{"compound": "Bi₂Ni₄Hf₃Sb₂", "space_group": "I4̄2m", "method": "r2SCAN with spin–orbit coupling", "electronic band gap at the r2SCAN+SOC level [eV]": 0.63}
{"compound": "Cu2HfTeSeS", "space_group": "C2/m", "method": "r2SCAN with spin–orbit coupling", "electronic band gap at the r2SCAN+SOC level [eV]": 0.47}
{"compound": "Ag₂BaCl₈", "space_group": "I422", "method": "r2SCAN with spin–orbit coupling", "electronic band gap at the r2SCAN+SOC level [eV]": 0.77}
{"compound": "C₂₀H₁₄F₄I₂N₄O₂", "space_group": "P1̄", "method": "r2SCAN with spin–orbit coupling", "electronic band gap at the r2SCAN+SOC level [eV]": 3.36}
{"compound": "Cs2AgAl3F12", "space_group": "R-3m", "method": "r2SCAN with spin–orbit coupling", "electronic band gap at the r2SCAN+SOC level [eV]": 4.20}
{"compound": "C₁₁H₇ClO₃", "space_group": "P1̄", "method": "r2SCAN with spin–orbit coupling", "electronic band gap at the r2SCAN+SOC level [eV]": 2.43}
{"compound": "Ti₄Cd₃SrO₁₂", "space_group": "Im3̄", "method": "r2SCAN with spin–orbit coupling", "electronic band gap at the r2SCAN+SOC level [eV]": 2.51}
{"compound": "AgBSe₂", "space_group": "P1̄", "method": "r2SCAN with spin–orbit coupling", "electronic band gap at the r2SCAN+SOC level [eV]": 1.48}
{"compound": "NaSr2ReN4", "space_group": "P21/m", "method": "r2SCAN with spin–orbit coupling", "electronic band gap at the r2SCAN+SOC level [eV]": 2.52}
{"compound": "NaFrBr₂", "space_group": "P4/nmm", "method": "r2SCAN with spin–orbit coupling", "electronic band gap at the r2SCAN+SOC level [eV]": 4.48}
{"compound": "TaGaOBr₄", "space_group": "C2", "method": "r2SCAN with spin–orbit coupling", "electronic band gap at the r2SCAN+SOC level [eV]": 1.43}
{"compound": "Cu₂SrF₈", "space_group": "I422", "method": "r2SCAN with spin–orbit coupling", "electronic band gap at the r2SCAN+SOC level [eV]": 1.85}
{"compound": "InYCaCl₆", "space_group": "P3̄1c", "method": "r2SCAN with spin–orbit coupling", "electronic band gap at the r2SCAN+SOC level [eV]": 3.75}
{"compound": "PbCa₄S₅", "space_group": "C2/m", "method": "r2SCAN with spin–orbit coupling", "electronic band gap at the r2SCAN+SOC level [eV]": 2.73}
{"compound": "CsPF₆", "space_group": "R3̄m", "method": "r2SCAN with spin–orbit coupling", "electronic band gap at the r2SCAN+SOC level [eV]": 8.51}
{"compound": "ReLiO₄", "space_group": "P1̄", "method": "r2SCAN with spin–orbit coupling", "electronic band gap at the r2SCAN+SOC level [eV]": 4.61}